r²SCAN+rVV10 with HSE06 band edges run on β-NaFeO2-type InLiSe2, Ni_{Li} defect (remark: further charges may be stable) finished: ZPL (h⁺ capture at q = 0) = 1.44 eV, reorganization energy for hole capture by the q = 0 defect = 0.22 eV, average phonon energy for hole capture in charge state 0 = 22 meV, Huang–Rhys factor (lower bound) for hole capture in the 0 charge state = 10.0, classical barrier ΔEb for non-radiative hole capture in the 0 charge state = 1.68 eV, PL peak position for radiative hole capture by the 0 charge state = 1.22 eV
r²SCAN with HSE06 band edges run on CdSb-type ZnSb, Se_{Sb} defect finished: ZPL (h⁺ capture at q = -3) = 0.33 eV, reorganization energy for hole capture by the q = -3 defect = 0.15 eV, average phonon energy for hole capture in charge state -3 = 14 meV, Huang–Rhys factor (lower bound) for hole capture in the -3 charge state = 10.9, classical barrier ΔEb for non-radiative hole capture in the -3 charge state = 0.05 eV
r²SCAN+rVV10 with HSE06 band edges run on orthorhombic Hg2MgSe3 (Imm2), Se_{Hg} defect (remark: further charges may be stable) finished: zero-phonon line for electron capture in charge state +1 = 0.61 eV, relaxation energy E_rel (electron capture, initial charge +1) = 0.55 eV, ⟨ħω⟩ (e⁻ capture, initial q = +1) = 19 meV, lower bound on the Huang–Rhys factor S for electron capture in charge state +1 = 29.6, classical energy barrier to non-radiative electron capture by the defect in charge state +1 = 0.00 eV
r²SCAN with HSE06 band edges run on tetragonal InAgS2, In_{S} defect (remark: further charges may be stable) finished: ZPL (h⁺ capture at q = 0) = 1.12 eV, reorganization energy for hole capture by the q = 0 defect = 0.23 eV, average phonon energy for hole capture in charge state 0 = 18 meV, classical barrier ΔEb for non-radiative hole capture in the 0 charge state = 0.86 eV, PL peak position for radiative hole capture by the 0 charge state = 0.89 eV, 300 K emission peak width (FWHM) for capture of a VBM hole by the 0 charge state = 0.26 eV
DD-RSH-CAM run on monoclinic ZrO2 (P21/c), interstitial Ru (remark: further charges may be stable) finished: ZPL (h⁺ capture at q = +1) = 3.49 eV, reorganization energy for hole capture by the q = +1 defect = 1.57 eV, average phonon energy for hole capture in charge state +1 = 45 meV, classical barrier ΔEb for non-radiative hole capture in the +1 charge state = 0.58 eV, PL peak position for radiative hole capture by the +1 charge state = 1.92 eV, 300 K emission peak width (FWHM) for capture of a VBM hole by the +1 charge state = 0.75 eV
r²SCAN with HSE06 band edges run on AlSnSbO6 (P-31c), Sn on Sb's site (remark: further charges may be stable) finished: zero-phonon line for electron capture in charge state 0 = 2.18 eV, relaxation energy E_rel (electron capture, initial charge 0) = 1.12 eV, ⟨ħω⟩ (e⁻ capture, initial q = 0) = 57 meV, lower bound on the Huang–Rhys factor S for electron capture in charge state 0 = 19.8, classical energy barrier to non-radiative electron capture by the defect in charge state 0 = 0.25 eV, emission maximum assuming radiative electron capture by a center of charge 0 = 1.06 eV
r²SCAN+rVV10 with HSE06 band edges run on chalcopyrite MgGeSb2, Sb_{Ge} defect finished: ZPL (h⁺ capture at q = 0) = 0.77 eV, reorganization energy for hole capture by the q = 0 defect = 0.12 eV, average phonon energy for hole capture in charge state 0 = 17 meV, Huang–Rhys factor (lower bound) for hole capture in the 0 charge state = 7.1, classical barrier ΔEb for non-radiative hole capture in the 0 charge state = 0.91 eV, PL peak position for radiative hole capture by the 0 charge state = 0.65 eV
r²SCAN with HSE06 band edges run on monoclinic Ga4MgO7 (C2/c), Zn_{Ga} defect, site 8f at 0.12 0.44 0.71 finished: zero-phonon line for electron capture in charge state 0 = 2.84 eV, relaxation energy E_rel (electron capture, initial charge 0) = 1.05 eV, ⟨ħω⟩ (e⁻ capture, initial q = 0) = 57 meV, lower bound on the Huang–Rhys factor S for electron capture in charge state 0 = 18.5, classical energy barrier to non-radiative electron capture by the defect in charge state 0 = 0.76 eV, emission maximum assuming radiative electron capture by a center of charge 0 = 1.79 eV
r²SCAN with HSE06 band edges run on TiGeO4 (P21/c), interstitial Ge (remark: further charges may be stable) finished: ZPL (h⁺ capture at q = +3) = 2.94 eV, reorganization energy for hole capture by the q = +3 defect = 0.74 eV, average phonon energy for hole capture in charge state +3 = 85 meV, Huang–Rhys factor (lower bound) for hole capture in the +3 charge state = 8.7, classical barrier ΔEb for non-radiative hole capture in the +3 charge state = 1.64 eV, PL peak position for radiative hole capture by the +3 charge state = 2.20 eV
r²SCAN with HSE06 band edges run on orthorhombic Al4BaO7 (Pmn21), Al_{i} defect (remark: further charges may be stable) finished: zero-phonon line for electron capture in charge state +3 = 3.29 eV, relaxation energy E_rel (electron capture, initial charge +3) = 3.00 eV
r²SCAN with HSE06 band edges run on β-Ga2O3 (C2/m), Mo_{Ga} defect, site 4i at 0.09 0 0.29 (remark: further charges may be stable) finished: zero-phonon line for electron capture in charge state +3 = 2.42 eV, relaxation energy E_rel (electron capture, initial charge +3) = 1.02 eV, ⟨ħω⟩ (e⁻ capture, initial q = +3) = 83 meV, classical energy barrier to non-radiative electron capture by the defect in charge state +3 = 0.48 eV, emission maximum assuming radiative electron capture by a center of charge +3 = 1.40 eV, full width at half maximum of the emission band at room temperature for electron capture at charge +3 = 0.71 eV
r²SCAN with HSE06 band edges run on pyrite-type GeN2, v_{N} defect finished: ZPL (h⁺ capture at q = -2) = 2.93 eV, reorganization energy for hole capture by the q = -2 defect = 0.45 eV, average phonon energy for hole capture in charge state -2 = 67 meV, Huang–Rhys factor (lower bound) for hole capture in the -2 charge state = 6.6, classical barrier ΔEb for non-radiative hole capture in the -2 charge state = 3.45 eV, PL peak position for radiative hole capture by the -2 charge state = 2.48 eV
r²SCAN with HSE06 band edges run on orthorhombic VYO4 (Cmcm), Y_{i} defect (remark: further charges may be stable) finished: ZPL (h⁺ capture at q = +2) = 3.18 eV, reorganization energy for hole capture by the q = +2 defect = 1.24 eV, average phonon energy for hole capture in charge state +2 = 73 meV, Huang–Rhys factor (lower bound) for hole capture in the +2 charge state = 17.1, PL peak position for radiative hole capture by the +2 charge state = 1.94 eV
r²SCAN with HSE06 band edges run on orthorhombic CuHoS2 (Pnma), Zr_{Ho} defect (remark: further charges may be stable) finished: ZPL (h⁺ capture at q = 0) = 1.79 eV, reorganization energy for hole capture by the q = 0 defect = 0.25 eV, average phonon energy for hole capture in charge state 0 = 31 meV, Huang–Rhys factor (lower bound) for hole capture in the 0 charge state = 8.0, classical barrier ΔEb for non-radiative hole capture in the 0 charge state = 2.38 eV, PL peak position for radiative hole capture by the 0 charge state = 1.54 eV
r²SCAN+rVV10 with HSE06 band edges run on orthorhombic K2Te3 (Pnma), As_{Te} defect, site 4c at 0.38 0.25 0.19 (remark: further charges may be stable) finished: ZPL (h⁺ capture at q = -1) = 0.93 eV, reorganization energy for hole capture by the q = -1 defect = 0.25 eV, average phonon energy for hole capture in charge state -1 = 15 meV, Huang–Rhys factor (lower bound) for hole capture in the -1 charge state = 16.3, classical barrier ΔEb for non-radiative hole capture in the -1 charge state = 0.47 eV, PL peak position for radiative hole capture by the -1 charge state = 0.68 eV
r²SCAN with HSE06 band edges run on Y2SiO5 (P21/c), F on O's site, site 4e at 0.11 0.12 0.94 (remark: further charges may be stable) finished: ZPL (h⁺ capture at q = 0) = 5.56 eV, reorganization energy for hole capture by the q = 0 defect = 1.31 eV, average phonon energy for hole capture in charge state 0 = 52 meV, Huang–Rhys factor (lower bound) for hole capture in the 0 charge state = 25.1, classical barrier ΔEb for non-radiative hole capture in the 0 charge state = 3.47 eV, PL peak position for radiative hole capture by the 0 charge state = 4.26 eV